DFT results

Task: estimate the r2SCAN meta-GGA result for La2Ni4PtGe3 (No. 115).
Answer: mean Bader effective charge Q_B of La 1.58 e, mean Bader effective charge Q_B of Ni -0.30 e, mean Bader effective charge Q_B of Pt -0.94 e and mean Bader effective charge Q_B of Ge -0.34 e

Q: What does DFT (PBEsol) give for LiNbO3-type ZnGeO3?
A: The strong-absorption onset (α = 10 μm⁻¹) is 3.566 eV, the reflectivity at 589 nm is 16.04 %, the 589 nm refractive index is 2.336, the imaginary part of the refractive index at 589 nm is 0.028, the 193 nm refractive index is 2.301 and the imaginary part of the refractive index at 193 nm is 0.718.

Q: What does WC give for Co2HfSi2 (No. 139) (+2% biaxial strain in the (110) plane)?
A: The theoretical band-gap energy is 0.00 eV.

Q: What does r2SCAN+rVV10 with HSE06 band edges give for the Cu2HgGeS4(110) [I-42m]/AlSb(110) [F-43m] heterojunction?
A: The valence band offset (film relative to the substrate) is -0.0844 eV and the conduction band offset (film relative to the substrate) is -0.555 eV.

Task: estimate the PET-OMat-S (machine-learned potential) result for ordered Mg0.2Zn0.8Se0.6Te0.4 (No. 160) (remark: without LO-TO splitting).
Answer: highest Γ-point phonon frequency 306 cm^-1

Q: What does r2SCAN meta-GGA give for the (0001) surface of Rb2KAs (P63/mmc) (10.7 Å film)?
A: The theoretical band-gap energy is 0.38 eV.

Q: What does PBE0 give for the Ge_{In}–N_{O} pair in bixbyite In2O3?
A: The (0/+3) CTL above the VBM is 1.96 eV.

Q: What does r2SCAN meta-GGA give for CuInZrSe3 (P21/m)?
A: The valence-band separation E_v1 − E_v2 is 0.00 eV.

Task: estimate the r2SCAN+rVV10 result for YPaS4 (No. 12) (at 300 K).
Answer: lattice heat conductivity 8.2 W m⁻¹ K⁻¹, κ_lat without phonon-isotope scattering 8.3 W m⁻¹ K⁻¹, κ_ph with boundary scattering for 100 nm grains 4.5 W m⁻¹ K⁻¹, thermal diffusivity of the lattice 5.8 mm²/s, ρc_v 1.41 MJ/(m³ K) and heat-capacity-weighted anharmonic linewidth (% of frequency) 1.2

Task: estimate the PET-OMat-S (machine-learned potential) result for ordered ZnS0.25Se0.25Te0.5 (No. 38).
Answer: frequency of the lowest Γ-point optical mode (negative values denote imaginary frequencies) 42.04 cm^-1

Task: estimate the r2SCAN meta-GGA result for Li3Pd (No. 225).
Answer: elastic constant C11 43.2 GPa, elastic constant C12 35.2 GPa and elastic constant C44 30.2 GPa

Task: estimate the r2SCAN+rVV10 result for C7H10I2N2OSe (No. 2).
Answer: energy above hull (E_hull) 202 meV/atom, cohesive energy 4.34 eV per atom, D_calc 2.59 g/cm³ and formation energy per atom including spin-orbit coupling -0.197 eV per atom

Task: estimate the r2SCAN+SOC result for conduction-band electrons in Ag2HgGeTeS3 (No. 8) (remark: The undoped crystal's own electrons and holes change the coefficient by 10 μV/K or more up to 10¹⁸ per cm³ at 600 K and up to 10¹⁹ at 900 K, and the second set's often at heavier doping and lower temperature too. Those values hang on the gap, and on giving electrons and holes the same relaxation time. r2SCAN usually makes a gap too narrow. HSE06 gives these bands a gap of 0.80 eV).
Answer: Seebeck coefficient at 600 K and a carrier concentration of 1e+18 cm⁻³ -167 uV/K, Seebeck coefficient at 600 K and a carrier concentration of 1e+19 cm⁻³ -146 uV/K and Seebeck coefficient at 600 K and a carrier concentration of 1e+20 cm⁻³ -62 uV/K

Q: What does r2SCAN meta-GGA give for the (71-1) surface of Ga4SnO8 (C2/m) (ending in Ga4SnO8 over Ga4SnO8)?
A: The theoretical surface bandgap E_g is 1.92 eV.

Task: estimate the r2SCAN+rVV10 shifted to the HSE06 gap result for WO(P2O7) (No. 62).
Answer: long-wavelength refractive index 1.83, high-frequency relative permittivity 3.36, 589 nm refractive index 1.87, optical anisotropy Δn in the long-wavelength limit 0.071, optical birefringence at 589 nm 0.069 and Abbe number 27

Task: estimate the SOGGA11 result for ordered K0.5Rb0.5NaS (No. 99).
Answer: ΔE_f -0.81 eV per atom